Simulation summary

When tetragonal UCoP2 [P4/nmm, no. 129] (+2% uniaxial strain along [001]) is calculated with DFT-r2SCAN, the net magnetic moment μ is 0.7 Bohr magnetons per atom.
When tetragonal Fe5Co3PtNi [P4mm, no. 99] (-1.5% uniaxial strain along [110], other dimensions held) is calculated with DFT-PBEsol, the net magnetic moment μ is 1.9 Bohr magnetons per atom.
When CrO [P42/mmc] (on the lattice of CuO) is calculated with r2SCAN+rVV10, the net magnetic moment μ is 1.7 Bohr magnetons per atom.
We ran DFT-r2SCAN on orthorhombic Fe2PdPt [Cmmm, no. 65] and found that its net magnetic moment μ is 1.8 Bohr magnetons per atom.
We ran r2SCAN+rVV10 on monoclinic Ag2HgSnTe3S [Cm, no. 8] and found that its net magnetic moment μ is 0.0 Bohr magnetons per atom.
When monoclinic K3CeNp2O9 [Cm, no. 8] is calculated with DFT-r2SCAN, the net magnetic moment μ is 0.1 Bohr magnetons per atom.
When rhombohedral Ba2MgSbO6 [R-3m, no. 166] is calculated with DFT-r2SCAN, the net magnetic moment μ is 0.1 Bohr magnetons per atom.
We ran r2SCAN+U on Ag3Cr(PO4)2 [C2/m] and found that its net magnetic moment μ is 0.0 Bohr magnetons per atom.
When CuMoO4-III [P-1, no. 2] (-3% biaxial strain in the (010) plane) is calculated with DFT-r2SCAN (remark: not the ground state; doubtful: two programs disagree under PBEsol), the net magnetic moment μ is 0.2 Bohr magnetons per atom.
We ran DFT-r2SCAN on orthorhombic MoRe2B6 [Cmcm, no. 63] and found that its net magnetic moment μ is 0.0 Bohr magnetons per atom.
When monoclinic Ca2GaIrO6 [P2_1/c, no. 14] is calculated with DFT-r2SCAN, the net magnetic moment μ is 0.0 Bohr magnetons per atom.
When rhombohedral Sr6ScAl(BO3)6 [R-3, no. 148] is calculated with DFT-HSE06, the net magnetic moment μ is 0.0 Bohr magnetons per atom.
We ran DFT-r2SCAN on tetragonal SrLa2In2 [P4/mbm, no. 127] and found that its net magnetic moment μ is 0.2 Bohr magnetons per atom.
We ran DFT-PBE on Mn2RhCoAs2 [Pm] and found that its net magnetic moment μ is 1.1 Bohr magnetons per atom.